Computed values

Calculations on monoclinic Ba₂SiSe₄ (P2₁/m, no. 11) with r²SCAN+rVV10 yield an electron density of states mass of 1.5 m_e, an effective density of conduction states at 300 K of 4.7e+19 per cm³, a distance to the next conduction band of 0.06 eV, a hole mass of 0.68 m_e, a hole density of states mass of 1.8 m_e and an effective density of valence states at 300 K of 6.2e+19 per cm³.
Calculations on monoclinic C₇H₁₃N₃O₃ (P2₁, no. 4) with r²SCAN+rVV10 yield an electron density of states mass of 15 m_e, an effective density of conduction states at 300 K of 1.5e+21 per cm³, a distance to the next conduction band of 0.00 eV, a hole mass of 28 m_e, a hole density of states mass of 15 m_e and an effective density of valence states at 300 K of 1.5e+21 per cm³.
With r²SCAN+rVV10, we obtain for rhombohedral NH₄(HF)₃F (R3c, no. 161) an electron density of states mass of 0.58 m_e, an effective density of conduction states at 300 K of 1.1e+19 per cm³, a distance to the next conduction band of 3.78 eV, a hole mass of 13 m_e, a hole density of states mass of 27 m_e and an effective density of valence states at 300 K of 3.4e+21 per cm³.
Calculations on Rb3ScPu2S6 (C2/m) with r²SCAN+rVV10 yield an electron density of states mass of 14 m_e, an effective density of conduction states at 300 K of 1.3e+21 per cm³, a distance to the next conduction band of its spin of 0.00 eV, a hole density of states mass of 23 m_e, an effective density of valence states at 300 K of 2.8e+21 per cm³ and a distance to the next valence band of its spin of 0.00 eV.
With r²SCAN+U+rVV10, we obtain for orthorhombic Pb₃MnCl₈ (C222, no. 21) an electron density of states mass of 0.63 m_e, an effective density of conduction states at 300 K of 1.3e+19 per cm³, a distance to the next conduction band of its spin of 0.16 eV, a distance to the conduction bottom of the other spin of 0.00 eV, a hole mass of 0.49 m_e and a hole density of states mass of 0.69 m_e.
With r²SCAN, we obtain for tetragonal LiBiPt₂O₄ (P4/nmm, no. 129) an electron density of states mass of 0.60 m_e, an effective density of conduction states at 300 K of 1.2e+19 per cm³, a distance to the next conduction band of 0.00 eV, a hole mass of 0.51 m_e, a hole density of states mass of 0.50 m_e and an effective density of valence states at 300 K of 8.9e+18 per cm³.
With r²SCAN+rVV10, we obtain for monoclinic NH₄C₂HO₄ (P2₁/c, no. 14) an electron density of states mass of 2.9 m_e, an effective density of conduction states at 300 K of 1.2e+20 per cm³, a distance to the next conduction band of 0.00 eV, a hole mass of 2.9 m_e, a hole density of states mass of 6.0 m_e and an effective density of valence states at 300 K of 3.7e+20 per cm³.
With r²SCAN, we obtain for NaLi3Pa2Se6 (C2/m) an electron density of states mass of 4.5 m_e, an effective density of conduction states at 300 K of 2.4e+20 per cm³, a distance to the next conduction band of its spin of 0.01 eV, a hole density of states mass of 22 m_e, an effective density of valence states at 300 K of 2.5e+21 per cm³ and a distance to the next valence band of its spin of 0.05 eV.
With r²SCAN, we obtain for 4H-Ge an electron density of states mass of 0.21 m_e, an effective density of conduction states at 300 K of 2.5e+18 per cm³, a distance to the next conduction band of 0.08 eV, a hole mass of 0.36 m_e, a hole density of states mass of 0.56 m_e and an effective density of valence states at 300 K of 1.1e+19 per cm³. When Ge (Fd-3m) is measured, the hole mass is 0.28 m_e (298 K).
Calculations on monoclinic HfTiIr₂Sb₂ (Pm, no. 6) with r²SCAN yield an electron density of states mass of 0.75 m_e, an effective density of conduction states at 300 K of 1.6e+19 per cm³, a distance to the next conduction band of 0.10 eV, a hole mass of 0.72 m_e, a hole density of states mass of 2.6 m_e and an effective density of valence states at 300 K of 1e+20 per cm³.
With r²SCAN+rVV10, we obtain for cubic LaPtSb (F4̄3m, no. 216) an electron density of states mass of 0.042 m_e, an effective density of conduction states at 300 K of 2.2e+17 per cm³, a distance to the next conduction band of 0.82 eV, a hole mass of 0.26 m_e, a hole density of states mass of 0.76 m_e and an effective density of valence states at 300 K of 1.7e+19 per cm³.
With r²SCAN+rVV10, we obtain for monoclinic CsSrPSe₄ (P2₁/m, no. 11) an electron density of states mass of 0.67 m_e, an effective density of conduction states at 300 K of 1.4e+19 per cm³, a distance to the next conduction band of 0.43 eV, a hole mass of 1.2 m_e, a hole density of states mass of 3.6 m_e and an effective density of valence states at 300 K of 1.7e+20 per cm³.
With r²SCAN, we obtain for orthorhombic GdInO₃ an electron density of states mass of 0.40 m_e, an effective density of conduction states at 300 K of 6.4e+18 per cm³, a distance to the next conduction band of its spin of 1.21 eV, a hole mass of 1.4 m_e, a hole density of states mass of 1.5 m_e and an effective density of valence states at 300 K of 4.7e+19 per cm³.
With r²SCAN+U, we obtain for AgMnVO4 (Pnma) an electron density of states mass of 1.2 m_e, an effective density of conduction states at 300 K of 3.4e+19 per cm³, a distance to the next conduction band of its spin of 0.07 eV, a hole mass of 6.1 m_e, a hole density of states mass of 13 m_e and an effective density of valence states at 300 K of 1.2e+21 per cm³.
With r²SCAN+rVV10, we obtain for defect chalcopyrite ZnIn₂Te₄ an electron density of states mass of 0.15 m_e, an effective density of conduction states at 300 K of 1.4e+18 per cm³, a distance to the next conduction band of 0.30 eV, a hole mass of 0.50 m_e, a hole density of states mass of 1.3 m_e and an effective density of valence states at 300 K of 3.6e+19 per cm³.
With r²SCAN, we obtain for monoclinic SrBiO₃ an electron density of states mass of 0.44 m_e, an effective density of conduction states at 300 K of 7.4e+18 per cm³, a distance to the next conduction band of 0.02 eV, a hole mass of 1.0 m_e, a hole density of states mass of 3.8 m_e and an effective density of valence states at 300 K of 1.9e+20 per cm³.
Calculations on MnTi(PO4)2 (P21/m) with r²SCAN+U yield an electron density of states mass of 16 m_e, an effective density of conduction states at 300 K of 1.6e+21 per cm³, a distance to the next conduction band of its spin of 0.00 eV, a hole density of states mass of 17 m_e, an effective density of valence states at 300 K of 1.7e+21 per cm³ and a distance to the next valence band of its spin of 0.07 eV.
Calculations on rhombohedral Cs₂NaIrF₆ (R3̄m, no. 166) with r²SCAN yield an electron density of states mass of 15 m_e, an effective density of conduction states at 300 K of 1.5e+21 per cm³, a distance to the next conduction band of 0.00 eV, a hole mass of 37 m_e, a hole density of states mass of 36 m_e and an effective density of valence states at 300 K of 5.4e+21 per cm³.
With r²SCAN, we obtain for rhombohedral LaMg₃P₃ (R3̄, no. 148) an electron density of states mass of 2.9 m_e, an effective density of conduction states at 300 K of 1.2e+20 per cm³, a distance to the next conduction band of 0.35 eV, a hole mass of 0.56 m_e, a hole density of states mass of 0.67 m_e and an effective density of valence states at 300 K of 1.4e+19 per cm³.
Calculations on tetragonal KTlRuF₆ (I4̄m2, no. 119) with r²SCAN yield an electron density of states mass of 45 m_e, an effective density of conduction states at 300 K of 7.6e+21 per cm³, a distance to the next conduction band of its spin of 0.00 eV, a hole mass of 22 m_e, a hole density of states mass of 14 m_e and an effective density of valence states at 300 K of 1.3e+21 per cm³.
Calculations on RbUSbO6 (Imma) with r²SCAN yield an electron density of states mass of 21 m_e, an effective density of conduction states at 300 K of 2.4e+21 per cm³, a distance to the next conduction band of 0.00 eV, a hole mass of 1.5 m_e, a hole density of states mass of 1.4 m_e and an effective density of valence states at 300 K of 4.3e+19 per cm³.
With r²SCAN, we obtain for monoclinic LiInP₂O₇ (P2₁, no. 4) an electron density of states mass of 0.55 m_e, an effective density of conduction states at 300 K of 1e+19 per cm³, a distance to the next conduction band of 1.76 eV, a hole mass of 11 m_e, a hole density of states mass of 13 m_e and an effective density of valence states at 300 K of 1.2e+21 per cm³.
Calculations on triclinic C₃₂H₂₂As₂N₄O₂ (P1̄, no. 2) with r²SCAN+rVV10 yield an electron density of states mass of 11 m_e, an effective density of conduction states at 300 K of 8.7e+20 per cm³, a distance to the next conduction band of 0.12 eV, a hole mass of 18 m_e, a hole density of states mass of 11 m_e and an effective density of valence states at 300 K of 9.7e+20 per cm³.
With r²SCAN+rVV10, we obtain for triclinic C₁₄H₁₃BrO₃ (P1̄, no. 2) an electron density of states mass of 7.7 m_e, an effective density of conduction states at 300 K of 5.4e+20 per cm³, a distance to the next conduction band of 0.29 eV, a hole mass of 12 m_e, a hole density of states mass of 8.1 m_e and an effective density of valence states at 300 K of 5.8e+20 per cm³.
With r²SCAN, we obtain for monoclinic FrIrF₆ (C2/m, no. 12) an electron density of states mass of 19 m_e, an effective density of conduction states at 300 K of 2.1e+21 per cm³, a distance to the next conduction band of its spin of 0.00 eV, a hole mass of 20 m_e, a hole density of states mass of 14 m_e and an effective density of valence states at 300 K of 1.3e+21 per cm³.
Calculations on monoclinic Li₄ZnReO₆ (C2, no. 5) with r²SCAN yield an electron density of states mass of 5.4 m_e, an effective density of conduction states at 300 K of 3.2e+20 per cm³, a distance to the next conduction band of its spin of 0.21 eV, a hole mass of 6.5 m_e, a hole density of states mass of 13 m_e and an effective density of valence states at 300 K of 1.1e+21 per cm³.
With r²SCAN+rVV10, we obtain for rhombohedral IrTe₂Br (R3m, no. 160) an electron density of states mass of 2.2 m_e, an effective density of conduction states at 300 K of 8e+19 per cm³, a distance to the next conduction band of 2.06 eV, a hole mass of 1.5 m_e, a hole density of states mass of 2.9 m_e and an effective density of valence states at 300 K of 1.2e+20 per cm³.
With r²SCAN, we obtain for cubic KMgBO₃ (P2₁3, no. 198) an electron density of states mass of 0.54 m_e, an effective density of conduction states at 300 K of 1e+19 per cm³, a distance to the next conduction band of 1.73 eV, a hole mass of 6.2 m_e, a hole density of states mass of 20 m_e and an effective density of valence states at 300 K of 2.2e+21 per cm³.
Calculations on monoclinic YScNi₂Sb₂ (Pm, no. 6) with r²SCAN yield an electron density of states mass of 2.7 m_e, an effective density of conduction states at 300 K of 1.1e+20 per cm³, a distance to the next conduction band of 0.00 eV, a hole mass of 0.38 m_e, a hole density of states mass of 1.1 m_e and an effective density of valence states at 300 K of 2.9e+19 per cm³.
Calculations on Sr2Ag3RuO6 (C2/m) with r²SCAN yield an electron density of states mass of 2.0 m_e, an effective density of conduction states at 300 K of 6.9e+19 per cm³, a distance to the next conduction band of its spin of 0.50 eV, a hole mass of 2.4 m_e, a hole density of states mass of 2.5 m_e and an effective density of valence states at 300 K of 9.7e+19 per cm³.
Calculations on monoclinic wolframite-type CuWO₄ with r²SCAN yield an electron density of states mass of 8.2 m_e, an effective density of conduction states at 300 K of 5.8e+20 per cm³, a distance to the next conduction band of its spin of 0.00 eV, a hole mass of 2.8 m_e, a hole density of states mass of 6.8 m_e and an effective density of valence states at 300 K of 4.5e+20 per cm³.
With r²SCAN, we obtain for SrCaO2 (P4/mmm) an electron density of states mass of 1.2 m_e, an effective density of conduction states at 300 K of 3.4e+19 per cm³, a distance to the next conduction band of 0.00 eV, a hole mass of 1.3 m_e, a hole density of states mass of 3.9 m_e and an effective density of valence states at 300 K of 1.9e+20 per cm³.